Computed values

r2SCANh predicts that AgKSe in P4/nmm has a volume of the unit cell (Z = 2) of 156.2 Å³.
SevenNet-0 (machine-learned potential) gives ZrGe2O6 in C222 a volume of the conventional unit cell (Z = 2) of 357.8 Å³.